DFT results

PrRh2SbN (#63) by r²SCAN, from the optical spectrum → plasma frequency of the Drude term 3.00 eV
Y3Te4 (yttrium telluride) (#160) by r²SCAN, from the optical spectrum → plasma frequency of the Drude term 2.39 eV